{"compound": "trigonal CdZn5S5Se", "space_group": "P3m1", "method": "r2SCAN-L", "mean atomic volume [Å3/atom]": 21.2}
{"compound": "orthorhombic Sc2CoNi2", "space_group": "Immm", "method": "r²SCAN", "remark": "metallic, and in good metals electrons carry most of the heat", "bulk modulus divided by modulus of rigidity": 5.45, "longitudinal acoustic velocity [km s⁻¹]": 5.07, "transverse sound velocity [km s⁻¹]": 1.95, "average sound speed v_avg [km s⁻¹]": 2.21, "characteristic Debye temperature Θ [K]": 265, "κ_min [W/(m K)]": 0.81}
{"compound": "triclinic As2Se3", "space_group": "P-1", "system": "Mg replacing As, 2i site, fractional coordinates 0.06, 0.13, 0.16, growth regime where this defect forms most readily", "method": "r2SCAN+rVV10 with HSE06 band edges", "remark": "further charges may be stable", "formation energy with the Fermi level at midgap [eV]": 1.28}
{"compound": "Ti3MoCu2", "space_group": "P4/mmm", "method": "GGA-PBEsol", "remark": "without LO-TO splitting", "highest optical phonon frequency at Γ [cm-1]": 273}